Simulation summary

With DFT (r2SCAN), we obtain for cubic Laves phase Au₂Pb a cell volume V (Z = 8) of 521.8 Å³ and a volume per atom of 21.74 Å³.

With DFT-PBEsol, we obtain for Bi2Ta2O7 [Fd-3m] a cell volume V (88 atoms) of 1208 Å³ and a volume per atom of 13.73 Å³.

Calculations on tetragonal GaZr₂ [#140] with DFT (r2SCAN) yield a cell volume V of 244.1 Å³, a number of formula units Z of 4 and a volume per atom of 20.34 Å³.

Calculations on tetragonal Br₃CsPb [#140] with DFT-PBE yield a cell volume V (Z = 4) of 841.5 Å³ and a volume per atom of 42.08 Å³.

Calculations on monoclinic Hf₄LiNaS₁₂Sc₂ [#12] with DFT (r2SCAN) yield a cell volume V of 912.0 Å³ and a number of formula units Z of 2.

With SevenNet-0 (machine-learned potential), we obtain for UAu2 [Cmcm] (remark: doubtful: it relaxed to a cell whose proportions differ from the given one's by over 8%) a cell volume V of 266.7 Å³ and a number of formula units Z of 4.

Calculations on rhombohedral Ge₃SiSn₄ [#160] with DFT (LDA) yield a cell volume V (hexagonal axes) of 646.4 Å³ and a number of formula units Z of 3.

Calculations on tetragonal CoCu₄Ni₂Pt [#123] with DFT-PBEsol yield a cell volume V of 92.18 Å³ and a number of formula units Z of 1.

Calculations on tetragonal Ca₂IrRuSi₂ [#115] with DFT (r2SCAN) yield a cell volume V of 118.9 Å³ and a number of formula units Z of 1.

Calculations on tetragonal AlCo₂Hf₂InIr₂ [#115] with DFT-PBEsol yield a cell volume V of 121.2 Å³ and a number of formula units Z of 1.

With DFT (r2SCAN), we obtain for BaCa2PtO5 [Immm] a cell volume V (Z = 2) of 253.3 Å³.

Calculations on orthorhombic In₃IrRh₂ [#65] with DFT (r2SCAN) yield a cell volume V of 397.2 Å³ and a number of atoms in the cell of 24.